Simulation summary

MACE-MPA-0 (machine-learned potential) run on Al4AsBi3 in Pmm2 finished: conventional cell volume (Z = 1) = 243.1 Å³, volume per atom = 30.39 Å³
DFT-PBE run on Cd3Al in P4/mmm finished: volume of the unit cell = 85.90 Å³, number of atoms in the cell = 4, volume per atom = 21.48 Å³
PET-OMat-S (machine-learned potential) run on YTiCu2 in P4/mmm finished: volume of the conventional unit cell (Z = 1) = 70.05 Å³
MACE-MPA-0 (machine-learned potential) run on SnHf2O6 in C222 finished: unit cell volume = 444.3 Å³, number of formula units Z = 2
r2SCAN+D3(BJ) run on HfZrSnSe6 in P3m1 finished: unit cell volume (Z = 1) = 231.0 Å³, volume per atom = 25.67 Å³
DFT (LDA) run on half-Heusler LiZnAs in F-43m finished: volume of the unit cell (12 atoms) = 196.1 Å³
DFT-PBEsol run on fcc Ag finished: volume of the conventional unit cell = 66.51 Å³, number of atoms in the cell = 4
MACE-MPA-0 (machine-learned potential) run on YbMn2SbBi in P3m1 finished: unit cell volume (Z = 1) = 131.5 Å³
PET-MAD-S 1.6 (machine-learned potential) run on Ta4SnC2Te in P-6m2 finished: volume of the unit cell (Z = 1) = 128.0 Å³
SevenNet-0 (machine-learned potential) run on Sn2CSi5 in Cm finished: unit cell volume (Z = 2) = 323.6 Å³
PET-OMAD-S (machine-learned potential) run on TiSiS4 in Cmmm finished: unit cell volume (12 atoms) = 213.9 Å³
r2SCAN+rVV10 run on GaSb5 in P3m1 finished: cell volume V = 537.8 Å³, number of formula units Z = 3
DFT (r2SCAN) run on CuInSe2 in P-4m2 finished: cell volume (4 atoms) = 98.37 Å³
PET-OMAD-S (machine-learned potential) run on K4Li4SeSTe2 in I4mm finished: cell volume = 616.6 Å³, number of atoms in the cell = 24, volume per atom = 25.69 Å³
r2SCAN+rVV10 run on ScCr3W2 in Cm finished: conventional cell volume (12 atoms) = 169.8 Å³
SevenNet-0 (machine-learned potential) run on AlIn2GaP3Sb in Pm finished: unit-cell volume = 205.3 Å³, number of atoms in the cell = 8
PET-OMAD-S+D3(BJ) (machine-learned potential) run on HfO2 in P-3m1 finished: unit-cell volume = 39.22 Å³, number of formula units Z = 1
PET-OMat-S (machine-learned potential) run on normal spinel Mg2SnO4 finished: cell volume (56 atoms) = 652.0 Å³, volume per atom = 11.64 Å³
rev-vdW-DF2 run on ZrSnS2Se2 in Pm finished: unit-cell volume = 147.5 Å³, number of formula units Z = 1
DFT-PBEsol run on Mn2NiPt9 in P-3m1 finished: volume of the conventional unit cell = 172.2 Å³, number of formula units Z = 1
DFT (r2SCAN) run on SrNiAl4Si2 in P4/mmm finished: unit cell volume = 141.2 Å³, number of atoms in the cell = 8
PBE+D3(BJ) run on Hg3Bi2S2Cl8 in C2/m finished: cell volume V = 803.2 Å³, number of formula units Z = 2
r2SCAN+rVV10 run on H2SeO4 in P2_12_12_1 finished: volume of the unit cell = 303.0 Å³, number of atoms in the cell = 28, volume per atom = 10.82 Å³
DFT-PBEsol run on rock-salt GeTe finished: unit cell volume = 205.6 Å³, number of atoms in the cell = 8